Simulation summary

crystal, space group, functional, result
Mn-Co-Ga compound Mn3Co4Ga, P4/mmm, PBEsol, unit-cell volume 89.17 Å³; number of atoms in the cell 8
CaCd2PSb, P3m1, PBEsol, conventional cell volume 123.9 Å³; number of atoms in the cell 5
Al2SbAs, P-4m2, PBE, unit cell volume 106.8 Å³; number of formula units Z 1; volume per atom 26.70 Å³
NaMn2O4, Pmmn, r2SCAN+U, cell volume (Z = 4) 332.1 Å³
Cu3PS4, Pmn21, r2SCAN, volume of the unit cell (Z = 2) 273.9 Å³
Tl3LaSm2Te6, C2/m, r2SCAN+rVV10, unit cell volume 859.4 Å³; number of atoms in the cell 24
Hf2TiC3, I4/mmm, PET-MAD-S 1.6 (machine-learned potential), conventional cell volume 141.8 Å³; number of formula units Z 2
Sc-Cu-Pb compound ScCuPb, P-62m, r2SCAN, unit cell volume (9 atoms) 179.5 Å³
Zr2Mn3Ge, Ama2, PBE, unit cell volume 361.4 Å³; number of formula units Z 4
nickel aluminum silicide (Ni12AlSi3), P4/mmm, r2SCAN, unit cell volume (Z = 1) 168.4 Å³
zinc blende CdSe, -, LAK, unit cell volume 242.1 Å³; number of formula units Z 4; volume per atom 30.26 Å³
sodium rhenium nitride (Na5ReN4), Pmmn, r2SCAN, cell volume V (20 atoms) 307.6 Å³
Co-Cu-In-Al compound Co2Cu2InAl, P-6m2, PET-OMat-S (machine-learned potential), unit cell volume 80.81 Å³; number of formula units Z 1
Hg2Zn2SeTe3, P1, Stillinger-Weber (force field), unit cell volume 236.3 Å³; number of atoms in the cell 8
strontium iridium oxide (Sr3IrO5), C2/c, r2SCAN, volume of the conventional unit cell (36 atoms) 530.3 Å³; volume per atom 14.73 Å³
hafnium zirconium nitride (Hf2ZrN4), Fd-3m, r2SCAN, volume of the unit cell 747.0 Å³; number of atoms in the cell 56
rubidium magnesium nickel chloride (RbMgNiCl6), C2, r2SCAN+U+rVV10, cell volume V 487.4 Å³; number of atoms in the cell 18
strontium chromium oxide (Sr3Cr2O7), I4/mmm, r2SCAN+U, unit cell volume 588.5 Å³; number of formula units Z 4
alpha-Ge, -, LDA, volume of the conventional unit cell 174.8 Å³; number of atoms in the cell 8
francium thallium bromide (Fr4TlBr5), I4, PET-MAD-S 1.6 (machine-learned potential), volume of the conventional unit cell 947.3 Å³; number of formula units Z 2; volume per atom 47.36 Å³
Ba2CN2F2, P-3m1, B1WC, unit-cell volume (Z = 1) 136.8 Å³
ZrSHBr, Cm, LDA, cell volume V 134.2 Å³; number of formula units Z 2
vanadium nickel silicide (VNi2Si2), I4/mmm, MACE-MPA-0 (machine-learned potential), volume of the unit cell (10 atoms) 123.8 Å³
PtCu, Pmmn, PET-OMAD-S (machine-learned potential), volume of the unit cell 53.42 Å³; number of formula units Z 2; volume per atom 13.35 Å³
Mn5Si3-type Ti5Si3, -, LAK, volume of the conventional unit cell (Z = 2) 250.2 Å³
strontium magnesium selenide (SrMgSe2), R-3m, LDA, "conventional cell volume (hexagonal axes, Z = 3) 287.8 Å³; volume per atom 23.98 Å³"
Ti-Pt-Ni-Mg compound TiPtNiMg, F-43m, BEEF-vdW, volume of the unit cell (Z = 4) 240.5 Å³; volume per atom 15.03 Å³
Nb-Au-Al compound NbAuAl, P-6m2, r2SCAN, conventional cell volume 50.58 Å³; number of formula units Z 1; volume per atom 16.86 Å³
V-Co-Pd compound V2CoPd, P4/mmm, r2SCAN+rVV10, cell volume (Z = 1) 50.10 Å³; volume per atom 12.53 Å³
Ca-Zn-Ag compound Ca8Zn3Ag, P422, HSE06, unit cell volume (Z = 1) 386.1 Å³; volume per atom 32.17 Å³
trigonal Se, P3221, PET-OMat-S+D3(BJ) (machine-learned potential), unit cell volume (3 atoms) 75.90 Å³
PbGeF4, P4/nmm, r2SCAN+rVV10, unit cell volume (12 atoms) 172.7 Å³; volume per atom 14.39 Å³